DFT results

At the DFT (r2SCAN) level, MoRu$_{2}$Be$_{20}$ (Fd-3m, No. 227) shows a magnetic moment of 0.00 μB/formula unit.

According to HSE06+D3, NaCu2AsS4 (I-42m) has a magnetic moment of 0.00 μB/formula unit.

At the r²SCAN+rVV10 level, TlBiO3 (R-3) shows a magnetic moment of 0.00 μB/formula unit.

According to r²SCANh, nordenskiöldine (CaSn(BO$_{3}$)$_{2}$) has a magnetic moment of 0.00 μB/formula unit.